Simulation summary

crystal, space group, case, theory, remark, result
Rb2ZnNp3O12, C2/m, -, r2SCAN+U, -, net spin moment (with spin-orbit coupling) 0.95 μB per formula unit
tetragonal La2Sc2O, No. 123, -, r2SCAN meta-GGA, -, mean ε2 of the transitions between bands from 800 to 2500 nm 32.9; mean absorption of a small sphere in water from 700 to 1350 nm 5.5 μm² per μm³; mean absorption of a small sphere in water from 400 to 700 nm 21.1 μm² per μm³
tetragonal CsK2CoO2, No. 139, -, r2SCAN meta-GGA, -, energy above hull 0.0 meV/atom; cohesive energy 3.35 eV/atom; density 3.72 g/cm³
cubic CrMn, No. 221, -, r2SCAN meta-GGA, -, mean field temperature 2220 K; Curie Weiss temperature -4260 K; magnon bandwidth 545 meV
beta-SnSe, -, "neutral Se vacancy, Se-rich", r2SCAN+rVV10, "Another defect let the crystal relax to a form that is 6 meV per atom lower, so the crystal is unstable at 0 K, and these numbers are for the undistorted form", unrelaxed formation energy 2.59 eV; change of net moment 0.0 μB
orthorhombic CaYCuTeS2, No. 63, -, r2SCAN meta-GGA, -, mean Bader charge (Ca) 1.53 e; mean Bader charge (Y) 1.96 e; mean Bader charge (Cu) 0.23 e; mean Bader charge (Te) -1.09 e; mean Bader charge (S) -1.32 e
hexagonal Zr6GaAl, No. 187, -, PET-OMat-S (machine-learned potential), -, lowest optical phonon at the zone centre (negative if imaginary) 97.18 cm⁻¹
I-42d CdSiAs2(110) on P-4m2 AlGaAs2(100) [zincblende (110)], -, -, r2SCAN+rVV10, -, work of separation 1.66 J/m²; shortest distance across 2.40 Å; interface dipole -0.05 eV
(101)-oriented tetragonal In2GaAlSb4 surface, No. 82, -, r2SCAN meta-GGA, -, surface energy 0.64 J/m²
hexagonal Ti2Ta, No. 191, -, r2SCAN meta-GGA, -, "sizes of spin moments (with spin-orbit coupling, Ti) 0.72 μB"
monoclinic Pd6B, No. 15, -, r2SCAN meta-GGA, -, interband ε2 (3 eV) 9.9; interband ε2 (5 eV) 4.8
HfTi2O6, Pbcn, -, HSE06 hybrid DFT, -, volume 10.4 Å³ per atom